r2SCAN run on KDy(CO3)2 (C2/c) finished: average QTAIM atomic volume of K = 19.1 Å³, average QTAIM atomic volume of Dy = 13.0 Å³, average QTAIM atomic volume of C = 3.1 Å³, average QTAIM atomic volume of O = 15.2 Å³
r2SCAN run on Ce2InS5 (Pbam) finished: average QTAIM atomic volume of Ce = 18.7 Å³, average QTAIM atomic volume of In = 14.9 Å³, average QTAIM atomic volume of S = 24.5 Å³
r²SCAN+U run on CrTiMoO6 (P4_2nm) finished: average QTAIM atomic volume of Cr = 7.6 Å³, average QTAIM atomic volume of Ti = 6.8 Å³, average QTAIM atomic volume of Mo = 9.4 Å³, average QTAIM atomic volume of O = 11.8 Å³
r2SCAN run on NbVPd4 (Pmmm) finished: average QTAIM atomic volume of Nb = 13.2 Å³, average QTAIM atomic volume of V = 10.7 Å³, average QTAIM atomic volume of Pd = 16.6 Å³
r2SCAN run on ScNb3In2C2 (P3m1) finished: average QTAIM atomic volume of Sc = 10.8 Å³, average QTAIM atomic volume of Nb = 14.6 Å³, average QTAIM atomic volume of In = 25.1 Å³, average QTAIM atomic volume of C = 12.7 Å³
r2SCAN run on K2U3O8(SeO3)2 (P-1) finished: average QTAIM atomic volume of K = 20.2 Å³, average QTAIM atomic volume of U = 14.4 Å³, average QTAIM atomic volume of Se = 17.8 Å³, average QTAIM atomic volume of O = 16.5 Å³
r²SCAN+rVV10 run on HfZr3Se8 (R-3m) finished: average QTAIM atomic volume of Hf = 13.1 Å³, average QTAIM atomic volume of Zr = 13.2 Å³, average QTAIM atomic volume of Se = 32.7 Å³
r²SCAN+rVV10 run on Ag2MnSnTe4 (I-42m) finished: average QTAIM atomic volume of Ag = 25.1 Å³, average QTAIM atomic volume of Mn = 17.7 Å³, average QTAIM atomic volume of Sn = 26.4 Å³, average QTAIM atomic volume of Te = 41.1 Å³
r²SCAN+rVV10 run on K2GeTe3 (P-1) finished: average QTAIM atomic volume of K = 23.3 Å³, average QTAIM atomic volume of Ge = 20.9 Å³, average QTAIM atomic volume of Te = 52.1 Å³
r2SCAN run on Y4FeB14 (P4/mnc) finished: average QTAIM atomic volume of Y = 13.2 Å³, average QTAIM atomic volume of Fe = 10.4 Å³, average QTAIM atomic volume of B = 9.5 Å³
r2SCAN run on ScRuGe2 (Pbam) finished: average QTAIM atomic volume of Sc = 10.9 Å³, average QTAIM atomic volume of Ru = 18.0 Å³, average QTAIM atomic volume of Ge = 18.2 Å³
r²SCAN+rVV10 run on C4H12N18O4Zn (P2_1/c) finished: average QTAIM atomic volume of Zn = 9.2 Å³, average QTAIM atomic volume of C = 4.9 Å³, average QTAIM atomic volume of O = 18.4 Å³, average QTAIM atomic volume of N = 12.3 Å³, average QTAIM atomic volume of H = 1.9 Å³
r²SCAN+rVV10 run on BaCaTe2 (C2/m) finished: average QTAIM atomic volume of Ba = 28.4 Å³, average QTAIM atomic volume of Ca = 15.8 Å³, average QTAIM atomic volume of Te = 52.8 Å³
r2SCAN run on NdNi5Sn (P6_3/mmc) finished: average QTAIM atomic volume of Nd = 17.4 Å³, average QTAIM atomic volume of Ni = 13.0 Å³, average QTAIM atomic volume of Sn = 19.0 Å³
r2SCAN run on CoNi2 (Pnma) finished: average QTAIM atomic volume of Co = 10.3 Å³, average QTAIM atomic volume of Ni = 10.7 Å³
r²SCAN+rVV10 run on BaRhBiAs (P4/nmm) finished: average QTAIM atomic volume of Ba = 28.0 Å³, average QTAIM atomic volume of Rh = 19.3 Å³, average QTAIM atomic volume of Bi = 37.5 Å³, average QTAIM atomic volume of As = 24.9 Å³
r2SCAN run on Mn3Fe (Pmm2) finished: average QTAIM atomic volume of Mn = 13.7 Å³, average QTAIM atomic volume of Fe = 14.4 Å³
r2SCAN run on Zr4RuZn3 (P4/mmm) finished: average QTAIM atomic volume of Zr = 15.7 Å³, average QTAIM atomic volume of Ru = 22.9 Å³, average QTAIM atomic volume of Zn = 19.6 Å³
r2SCAN run on BaAu2 (I4_1/amd) finished: average QTAIM atomic volume of Ba = 27.2 Å³, average QTAIM atomic volume of Au = 30.0 Å³
r²SCAN+rVV10 run on Y8Sn3GeTe4 (R-3m) finished: average QTAIM atomic volume of Y = 17.1 Å³, average QTAIM atomic volume of Sn = 41.7 Å³, average QTAIM atomic volume of Ge = 37.4 Å³, average QTAIM atomic volume of Te = 42.0 Å³
r2SCAN run on La3ScO6 (R-3) finished: average QTAIM atomic volume of La = 19.7 Å³, average QTAIM atomic volume of Sc = 8.7 Å³, average QTAIM atomic volume of O = 16.2 Å³
r2SCAN run on Li2NpSnSe4 (P2/m) finished: average QTAIM atomic volume of Li = 4.3 Å³, average QTAIM atomic volume of Np = 20.5 Å³, average QTAIM atomic volume of Sn = 22.4 Å³, average QTAIM atomic volume of Se = 35.5 Å³
r²SCAN+U+rVV10 run on CsBe2VCl8 (R-3) finished: average QTAIM atomic volume of Cs = 35.5 Å³, average QTAIM atomic volume of Be = 1.8 Å³, average QTAIM atomic volume of V = 9.4 Å³, average QTAIM atomic volume of Cl = 28.8 Å³
r2SCAN run on ZrTaW4 (F-43m) finished: average QTAIM atomic volume of Zr = 13.6 Å³, average QTAIM atomic volume of Ta = 16.8 Å³, average QTAIM atomic volume of W = 19.2 Å³
r²SCAN+rVV10 run on GaI3 (P2_1/c) finished: average QTAIM atomic volume of Ga = 15.9 Å³, average QTAIM atomic volume of I = 48.3 Å³
r²SCAN+rVV10 run on Ca4Au2Bi5 (P2/m) finished: average QTAIM atomic volume of Ca = 14.7 Å³, average QTAIM atomic volume of Au = 28.7 Å³, average QTAIM atomic volume of Bi = 38.1 Å³
r2SCAN run on Pd12In3Bi (P4/mmm) finished: average QTAIM atomic volume of Pd = 16.5 Å³, average QTAIM atomic volume of In = 14.7 Å³, average QTAIM atomic volume of Bi = 18.3 Å³
r2SCAN run on Sc6Ag3Zn (P2_1/m) finished: average QTAIM atomic volume of Sc = 13.6 Å³, average QTAIM atomic volume of Ag = 31.1 Å³, average QTAIM atomic volume of Zn = 30.0 Å³
r2SCAN run on La5ON4 (Immm) finished: average QTAIM atomic volume of La = 20.2 Å³, average QTAIM atomic volume of O = 14.9 Å³, average QTAIM atomic volume of N = 16.8 Å³
r2SCAN run on YMg2Pd4Sn (R-3m) finished: average QTAIM atomic volume of Y = 14.1 Å³, average QTAIM atomic volume of Mg = 5.9 Å³, average QTAIM atomic volume of Pd = 24.1 Å³, average QTAIM atomic volume of Sn = 19.4 Å³
r2SCAN run on Co2NiPdN (P4/mmm) finished: average QTAIM atomic volume of Co = 9.8 Å³, average QTAIM atomic volume of Ni = 10.0 Å³, average QTAIM atomic volume of Pd = 16.6 Å³, average QTAIM atomic volume of N = 8.1 Å³
r2SCAN run on ErV6Sn6 (P6/mmm) finished: average QTAIM atomic volume of Er = 16.0 Å³, average QTAIM atomic volume of V = 13.0 Å³, average QTAIM atomic volume of Sn = 24.1 Å³